First-principles data

We ran DFT-r2SCAN on MoPt$_2$ in #63 and found that its energy above hull is 28 meV/atom, its cohesive energy is 6.02 eV/atom, its states at Fermi level is 0.69 per eV per atom, its unenhanced Sommerfeld coefficient is 4.89 mJ/(mol K²), its density is 17.79 g/cm³ and its formation energy with spin-orbit coupling is -0.344 eV/atom.

We ran DFT-r2SCAN on La$_2$CuPN in #11 and found that its energy above hull is 97 meV/atom, its cohesive energy is 5.23 eV/atom, its states at Fermi level is 0.43 per eV per atom, its unenhanced Sommerfeld coefficient is 5.05 mJ/(mol K²) and its density is 6.40 g/cm³.

We ran DFT-r2SCAN on Sb-alloyed PtPb$_2$ (Sb site fraction 3/16 on the Pb sublattice) (remark: it fails the test of stability) and found that its volume change on forming from the elements is -8.51 %, its heat of formation is -0.1722 eV/atom and its energy above competing phases is 0.1129 eV/atom.

We ran r2SCAN, quasi-harmonic to first order, at constant pressure, with the electrons' part, if any on Be2GeO4 in R-3 and found that its heat capacity at constant pressure at 300 K by r2SCAN is 104.3 J/(mol K).

We ran PBEsol+DMFT on CoNiAgSb$_4$ in #12 and found that its electronic heat capacity coefficient γ is 11.438 mJ/(mol K²).

When ZrSeCl in #59 is calculated with r2SCAN+rVV10, the energy above hull is 11 meV/atom, the cohesive energy is 5.15 eV/atom, the states at Fermi level is 0.44 per eV per atom, the unenhanced Sommerfeld coefficient is 3.12 mJ/(mol K²) and the density is 4.75 g/cm³.

We ran PBEsol+DMFT on YNi$_2$Ge$_2$ in #69 and found that its electronic heat capacity coefficient γ is 8.545 mJ/(mol K²).

When RbSn4S8 in C2/m is calculated with r2SCAN+rVV10, the energy above hull is 24 meV/atom, the cohesive energy is 3.67 eV/atom, the states at Fermi level is 0.23 per eV per atom, the unenhanced Sommerfeld coefficient is 7.2 mJ/(mol K²), the density is 3.51 g/cm³ and the formation energy with spin-orbit coupling is -0.636 eV/atom.

We ran DFT-r2SCAN on Hf$_4$AuSb in #12 and found that its energy above hull is 96 meV/atom, its cohesive energy is 5.63 eV/atom, its states at Fermi level is 0.51 per eV per atom, its unenhanced Sommerfeld coefficient is 7.20 mJ/(mol K²), its density is 13.62 g/cm³ and its formation energy with spin-orbit coupling is -0.410 eV/atom.

We ran PBEsol+DMFT on CsRh2As2 in I4/mmm and found that its electronic heat capacity coefficient γ is 3.670 mJ/(mol K²).

We ran r2SCAN, harmonic, at constant volume on La$_3$Pd$_4$Zn$_4$ in #71 and found that its harmonic heat capacity at 298 K by r2SCAN is 267 J/(mol K).

We ran DFT-r2SCAN on BaSrZn$_2$Ga$_2$ in #164 and found that its energy above hull is 29 meV/atom, its cohesive energy is 2.47 eV/atom, its states at Fermi level is 0.48 per eV per atom, its unenhanced Sommerfeld coefficient is 6.72 mJ/(mol K²) and its density is 5.12 g/cm³.

We ran DFT-r2SCAN on Y$_6$TeSe$_3$S$_2$ in #12 and found that its energy above hull is 55 meV/atom, its cohesive energy is 5.36 eV/atom, its states at Fermi level is 0.45 per eV per atom, its unenhanced Sommerfeld coefficient is 12.6 mJ/(mol K²), its density is 5.56 g/cm³ and its formation energy with spin-orbit coupling is -1.984 eV/atom.

When ScTiCu4Ga2 in P4/mmm is calculated with PBEsol+DMFT, the electronic heat capacity coefficient γ is 20.712 mJ/(mol K²).

We ran DFT-r2SCAN on V$_3$Rh$_3$Pt$_2$ in #71 and found that its energy above hull is 84 meV/atom, its cohesive energy is 5.68 eV/atom, its states at Fermi level is 0.65 per eV per atom, its unenhanced Sommerfeld coefficient is 12.32 mJ/(mol K²), its density is 12.74 g/cm³ and its formation energy with spin-orbit coupling is -0.464 eV/atom.

When Sr$_3$CoScO$_6$ in #167 is calculated with r2SCAN+U, the vibrational entropy (50 K) is 10 J/(mol K), the vibrational entropy (100 K) is 48 J/(mol K), the vibrational entropy (200 K) is 141 J/(mol K), the vibrational entropy (298 K) is 221 J/(mol K), the vibrational entropy (600 K) is 390 J/(mol K) and the vibrational entropy (1000 K) is 526 J/(mol K).

When CrNbO$_4$ in #109 is calculated with r2SCAN+U, the vibrational entropy (50 K) is 4.2 J/(mol K), the vibrational entropy (100 K) is 18.6 J/(mol K), the vibrational entropy (200 K) is 58.8 J/(mol K), the vibrational entropy (298 K) is 97.8 J/(mol K), the vibrational entropy (600 K) is 186.0 J/(mol K) and the vibrational entropy (1000 K) is 258.0 J/(mol K).

When Zn$_4$B$_6$O$_{13}$ in #217 is calculated with DFT-r2SCAN, the isochoric heat capacity (50 K) is 30 J/(mol K), the isochoric heat capacity (100 K) is 101 J/(mol K), the isochoric heat capacity (200 K) is 223 J/(mol K), the isochoric heat capacity (298 K) is 317 J/(mol K), the isochoric heat capacity (600 K) is 474 J/(mol K) and the isochoric heat capacity (1000 K) is 531 J/(mol K).

When GdFeSi in #129 is calculated with PBEsol+DMFT, the electronic heat capacity coefficient γ is 9.642 mJ/(mol K²).

We ran PBEsol+DMFT on Co$_2$ZnAl$_3$ in #123 and found that its electronic heat capacity coefficient γ is 18.144 mJ/(mol K²).

When Os$_2$Ni$_9$As in #123 is calculated with PBEsol+DMFT, the electronic heat capacity coefficient γ is 62.50 mJ/(mol K²).

We ran a learned potential, harmonic, at constant volume, without any electrons' part, on a structure that the potential relaxed and DFT didn't on Ba$_2$LaGaTe$_3$Se$_2$ in #46 and found that its harmonic heat capacity at 298 K by a learned potential is 218.7 J/(mol K).

We ran PBEsol+DMFT on HfZrCrMn$_3$ in #160 and found that its electronic heat capacity coefficient γ is 36.804 mJ/(mol K²).

When ScZrIr2 in P4/mmm is calculated with DFT-r2SCAN, the energy above hull is 49 meV/atom, the cohesive energy is 6.99 eV/atom, the states at Fermi level is 0.52 per eV per atom, the unenhanced Sommerfeld coefficient is 4.92 mJ/(mol K²), the density is 12.57 g/cm³ and the formation energy with spin-orbit coupling is -0.983 eV/atom.

When ordered Ti$_{0.5}$Hf$_{0.5}$N in #166 is calculated with PBEsol+DMFT, the electronic heat capacity coefficient γ is 2.180 mJ/(mol K²).

We ran DFT-r2SCAN on Zn2PtO4 in P4322 and found that its isochoric heat capacity (50 K) is 20.3 J/(mol K), its isochoric heat capacity (100 K) is 54.6 J/(mol K), its isochoric heat capacity (200 K) is 105.7 J/(mol K), its isochoric heat capacity (298 K) is 133.7 J/(mol K), its isochoric heat capacity (600 K) is 162.4 J/(mol K) and its isochoric heat capacity (1000 K) is 170.1 J/(mol K).

We ran DFT-r2SCAN on CaLa$_3$Ru in #8 and found that its energy above hull is 42 meV/atom, its cohesive energy is 4.21 eV/atom, its states at Fermi level is 0.89 per eV per atom, its unenhanced Sommerfeld coefficient is 10.55 mJ/(mol K²) and its density is 5.09 g/cm³.

When ScMgNiRh in F-43m is calculated with DFT-r2SCAN, the energy above hull is 62 meV/atom, the cohesive energy is 4.54 eV/atom, the states at Fermi level is 0.37 per eV per atom, the unenhanced Sommerfeld coefficient is 3.44 mJ/(mol K²) and the density is 6.32 g/cm³.

When MnCoRuZn in #216 is calculated with DFT-r2SCAN, the energy above hull is 137 meV/atom, the cohesive energy is 3.95 eV/atom, the states at Fermi level is 0.82 per eV per atom, the unenhanced Sommerfeld coefficient is 7.68 mJ/(mol K²) and the density is 9.22 g/cm³.

When Au$_6$Sn$_{12}$Ge in #148 is calculated with DFT-r2SCAN, the energy above hull is 72 meV/atom, the cohesive energy is 3.36 eV/atom, the states at Fermi level is 0.32 per eV per atom, the unenhanced Sommerfeld coefficient is 14.6 mJ/(mol K²), the density is 8.88 g/cm³ and the formation energy with spin-orbit coupling is -0.031 eV/atom.

We ran PBEsol+DMFT on Fe4NiAl5 in P4/mmm and found that its electronic heat capacity coefficient γ is 41.30 mJ/(mol K²).

When phenakite (Be$_2$SiO$_4$) is calculated with harmonic phonons in HSE06 (as a correction to r2SCAN's), the ratio of the lowest phonon gap's upper edge to its lower (1 if there is no gap) by HSE06 is 1.02, the zero-point energy by HSE06 is 111.6 meV per atom, the vibrational entropy at 298 K by HSE06 is 63.0 J/(mol K) and the harmonic heat capacity at 298 K by HSE06 is 93.8 J/(mol K). Experiment gives it a standard entropy of 64.31 J/(mol K) (298.15 K) and a heat capacity of 95.2 J/(mol K) (phenacite).